DFT results

| compound | symmetry | system | method | result |
|---|---|---|---|---|
| Mg₂PtAg | Cmmm | - | PET-MAD-S 1.6 (machine-learned potential) | modulus of rigidity (Hill average) 30.54 GPa; aggregate Young's modulus Y (VRH) 82.61 GPa; VRH Poisson's ratio 0.353; longitudinal acoustic velocity (polycrystalline average) 3.897 km/s; isotropic aggregate V_S 1.859 km/s; θ_D^el 244.4 K |
| Au₂Cd₃ | P-3m1 | - | PET-OMat-S (machine-learned potential) | modulus of rigidity (Hill average) 9.66 GPa; aggregate Young's modulus Y (VRH) 27.67 GPa; elastic stiffness c11 80.29 GPa; elastic stiffness c12 70.29 GPa; elastic stiffness c13 50.58 GPa; elastic stiffness c33 115.8 GPa |
| Ca₂RuH₆ | Fm-3m | - | DFT-LDA | modulus of rigidity (Hill average) 46.42 GPa; aggregate Young's modulus Y (VRH) 112.9 GPa; elastic stiffness c11 137.0 GPa; elastic stiffness c12 31.05 GPa; elastic stiffness c44 42.49 GPa; VRH Poisson's ratio 0.216 |
| Rb₂IrBr₅ | P4/mmm | - | MACE-MPA-0 (machine-learned potential) | modulus of rigidity (Hill average) 4.92 GPa; aggregate Young's modulus Y (VRH) 12.44 GPa; elastic stiffness c11 16.37 GPa; elastic stiffness c12 0.35 GPa; elastic stiffness c13 3.69 GPa; elastic stiffness c33 40.46 GPa |
| BaScSb | P4/nmm | - | PET-OMat-S (machine-learned potential) | modulus of rigidity (Hill average) 14.62 GPa; aggregate Young's modulus Y (VRH) 36.98 GPa; elastic stiffness c11 55.90 GPa; elastic stiffness c12 27.70 GPa; elastic stiffness c13 16.12 GPa; elastic stiffness c33 26.82 GPa |
| Bi₂CrInO₆ | R3 | - | SevenNet-l3i5 (machine-learned potential) | modulus of rigidity (Hill average) 42.72 GPa; aggregate Young's modulus Y (VRH) 113.1 GPa; elastic stiffness c11 191.9 GPa; elastic stiffness c12 116.0 GPa; elastic stiffness c13 64.15 GPa; elastic stiffness c33 131.9 GPa |
| Sr₂CaSbCl₃ | P4/mmm | - | PET-OMAD-S (machine-learned potential) | modulus of rigidity (Hill average) 18.72 GPa; aggregate Young's modulus Y (VRH) 46.82 GPa; elastic stiffness c11 70.44 GPa; elastic stiffness c12 7.90 GPa; elastic stiffness c13 9.59 GPa; elastic stiffness c33 88.05 GPa |
| ordered In₀.₂₅Ga₀.₇₅Sb | R3m | - | GGA-PBEsol | modulus of rigidity (Hill average) 26.29 GPa; aggregate Young's modulus Y (VRH) 66.80 GPa; elastic stiffness c11 86.06 GPa; elastic stiffness c12 30.98 GPa; elastic stiffness c13 26.81 GPa; elastic stiffness c33 95.24 GPa |
| zircon ScVO₄ | - | - | PET-OMAD-S (machine-learned potential) | modulus of rigidity (Hill average) 43.62 GPa; aggregate Young's modulus Y (VRH) 119.5 GPa; elastic stiffness c11 256.7 GPa; elastic stiffness c12 77.53 GPa; elastic stiffness c13 103.0 GPa; elastic stiffness c33 300.4 GPa |
| Mg₂In₂S₃Te₂ | P-3m1 | - | MACE-MPA-0+D3(BJ) (machine-learned potential) | modulus of rigidity (Hill average) 16.12 GPa; aggregate Young's modulus Y (VRH) 41.72 GPa; elastic stiffness c11 63.69 GPa; elastic stiffness c12 27.67 GPa; elastic stiffness c13 13.23 GPa; elastic stiffness c33 68.28 GPa |
| Co₉Cu₅ | Amm2 | - | MEAM (force field) | modulus of rigidity (Hill average) 63.27 GPa; aggregate Young's modulus Y (VRH) 169.0 GPa; VRH Poisson's ratio 0.335; longitudinal acoustic velocity (polycrystalline average) 5.394 km/s; isotropic aggregate V_S 2.685 km/s; θ_D^el 397.9 K |
| CaAl₂Se₄ | I-4 | - | PET-OMat-S (machine-learned potential) | modulus of rigidity (Hill average) 8.66 GPa; aggregate Young's modulus Y (VRH) 22.84 GPa; elastic stiffness c11 57.36 GPa; elastic stiffness c12 17.51 GPa; elastic stiffness c13 19.55 GPa; elastic stiffness c33 15.87 GPa |
| Na2InGaS4 | I-4 | - | MACE-MPA-0 (machine-learned potential) | modulus of rigidity (Hill average) 12.24 GPa; aggregate Young's modulus Y (VRH) 32.69 GPa; elastic stiffness c11 62.51 GPa; elastic stiffness c12 24.72 GPa; elastic stiffness c13 30.14 GPa; elastic stiffness c33 30.14 GPa |
| MgGeF₆ | Fm-3m | - | GGA-PBEsol | modulus of rigidity (Hill average) 43.31 GPa; aggregate Young's modulus Y (VRH) 110.5 GPa; elastic stiffness c11 198.4 GPa; elastic stiffness c12 23.77 GPa; elastic stiffness c44 25.96 GPa |
| Ta2SiGe | Pmc21 | - | PET-OMat-S (machine-learned potential) | modulus of rigidity (Hill average) 67.04 GPa; aggregate Young's modulus Y (VRH) 179.6 GPa; VRH Poisson's ratio 0.339; longitudinal acoustic velocity (polycrystalline average) 4.813 km/s; isotropic aggregate V_S 2.373 km/s; θ_D^el 313.9 K |
| Sb3AuO6 | P2/m | - | MACE-MPA-0 (machine-learned potential) | modulus of rigidity (Hill average) 24.92 GPa; aggregate Young's modulus Y (VRH) 67.85 GPa; VRH Poisson's ratio 0.361; longitudinal acoustic velocity (polycrystalline average) 4.052 km/s; isotropic aggregate V_S 1.888 km/s; θ_D^el 253.2 K |
| ScCuRhSi₂ | I-4m2 | - | SevenNet-l3i5 (machine-learned potential) | modulus of rigidity (Hill average) 41.88 GPa; aggregate Young's modulus Y (VRH) 114.7 GPa; elastic stiffness c11 176.1 GPa; elastic stiffness c12 125.7 GPa; elastic stiffness c13 121.4 GPa; elastic stiffness c33 229.1 GPa |
| Ru₂ZnP | P4/mmm | - | PET-MAD-S 1.6 (machine-learned potential) | modulus of rigidity (Hill average) 105.9 GPa; aggregate Young's modulus Y (VRH) 271.0 GPa; elastic stiffness c11 409.3 GPa; elastic stiffness c12 136.7 GPa; elastic stiffness c13 106.3 GPa; elastic stiffness c33 336.6 GPa |
| ScAu | Pmma | - | SevenNet-l3i5 (machine-learned potential) | modulus of rigidity (Hill average) 11.96 GPa; aggregate Young's modulus Y (VRH) 34.56 GPa; VRH Poisson's ratio 0.445; longitudinal acoustic velocity (polycrystalline average) 3.466 km/s; isotropic aggregate V_S 1.087 km/s; θ_D^el 136.1 K |
| Be₂Zn₃S₄Te | R3m | - | PET-OMAD-S (machine-learned potential) | modulus of rigidity (Hill average) 37.18 GPa; aggregate Young's modulus Y (VRH) 95.62 GPa; elastic stiffness c11 125.3 GPa; elastic stiffness c12 52.82 GPa; elastic stiffness c13 41.61 GPa; elastic stiffness c33 147.3 GPa |
| YZrZnCd | I4/mmm | - | PET-MAD-S 1.6 (machine-learned potential) | modulus of rigidity (Hill average) 17.02 GPa; aggregate Young's modulus Y (VRH) 47.44 GPa; highest Γ-point phonon frequency of the simulation cell 178.6 cm⁻¹; excess enthalpy over a mechanical mixture of P4/mmm YZrZn₂ and P4/mmm YZrCd₂ 35.65 meV atom⁻¹; VRH Poisson's ratio 0.394; longitudinal acoustic velocity (polycrystalline average) 3.800 km/s |
| TiNbAl₂ | P4/mmm | 1 + 1 superlattice | PET-OMat-S (machine-learned potential) | modulus of rigidity (Hill average) 57.37 GPa; aggregate Young's modulus Y (VRH) 149.2 GPa; elastic stiffness c11 246.1 GPa; elastic stiffness c12 46.42 GPa; elastic stiffness c13 94.00 GPa; elastic stiffness c33 162.5 GPa |
| W₃Ta | Ama2 | - | SevenNet-l3i5 (machine-learned potential) | modulus of rigidity (Hill average) 76.97 GPa; aggregate Young's modulus Y (VRH) 211.7 GPa; VRH Poisson's ratio 0.375; longitudinal acoustic velocity (polycrystalline average) 4.604 km/s; isotropic aggregate V_S 2.056 km/s; θ_D^el 270.2 K |
| V₃GaC | Cmcm | - | MACE-MPA-0 (machine-learned potential) | modulus of rigidity (Hill average) 83.48 GPa; aggregate Young's modulus Y (VRH) 216.1 GPa; VRH Poisson's ratio 0.294; longitudinal acoustic velocity (polycrystalline average) 6.617 km/s; isotropic aggregate V_S 3.572 km/s; θ_D^el 519.8 K |
| CdHg₂Te₂Se | Cmc2₁ | - | GGA-PBEsol | modulus of rigidity (Hill average) 13.68 GPa; aggregate Young's modulus Y (VRH) 37.20 GPa; highest Γ-point phonon frequency of the simulation cell 181.2 cm⁻¹; VRH Poisson's ratio 0.360; longitudinal acoustic velocity (polycrystalline average) 2.936 km/s; isotropic aggregate V_S 1.373 km/s |
| FeCo₃Pt₃ | R3m | - | MACE-MPA-0 (machine-learned potential) | modulus of rigidity (Hill average) 88.73 GPa; aggregate Young's modulus Y (VRH) 233.9 GPa; elastic stiffness c11 376.4 GPa; elastic stiffness c12 165.6 GPa; elastic stiffness c13 127.8 GPa; elastic stiffness c33 340.7 GPa |
| YScIn2N4 | P4mm | - | SevenNet-l3i5+D3(BJ) (machine-learned potential) | modulus of rigidity (Hill average) 97.59 GPa; aggregate Young's modulus Y (VRH) 248.3 GPa; elastic stiffness c11 303.9 GPa; elastic stiffness c12 105.9 GPa; elastic stiffness c13 124.3 GPa; elastic stiffness c33 322.2 GPa |
| Na4BaSb2 | R-3m | - | PET-OMat-S+D3(BJ) (machine-learned potential) | modulus of rigidity (Hill average) 16.29 GPa; aggregate Young's modulus Y (VRH) 40.10 GPa; elastic stiffness c11 55.19 GPa; elastic stiffness c12 14.65 GPa; elastic stiffness c13 11.97 GPa; elastic stiffness c33 39.25 GPa |
| MnPtNi₄ | Cmmm | - | PET-OMat-S (machine-learned potential) | modulus of rigidity (Hill average) 88.27 GPa; aggregate Young's modulus Y (VRH) 224.5 GPa; VRH Poisson's ratio 0.272; longitudinal acoustic velocity (polycrystalline average) 5.025 km/s; isotropic aggregate V_S 2.814 km/s; θ_D^el 406.9 K |
| Sr₂Y₂O₅ | P4/mmm | - | CHGNet 0.3.0 (machine-learned potential) | modulus of rigidity (Hill average) 36.77 GPa; aggregate Young's modulus Y (VRH) 98.30 GPa; elastic stiffness c11 181.7 GPa; elastic stiffness c12 111.7 GPa; elastic stiffness c13 58.58 GPa; elastic stiffness c33 122.7 GPa |
| MgTi₂O₄ | Cmcm | - | GGA-PBEsol | modulus of rigidity (Hill average) 101.2 GPa; aggregate Young's modulus Y (VRH) 260.6 GPa; VRH Poisson's ratio 0.288; longitudinal acoustic velocity (polycrystalline average) 8.662 km/s; isotropic aggregate V_S 4.725 km/s; θ_D^el 737.3 K |
| BaCaGa | I4mm | - | PET-OMAD-S (machine-learned potential) | modulus of rigidity (Hill average) 12.59 GPa; aggregate Young's modulus Y (VRH) 31.25 GPa; elastic stiffness c11 36.82 GPa; elastic stiffness c12 16.25 GPa; elastic stiffness c13 14.55 GPa; elastic stiffness c33 22.81 GPa |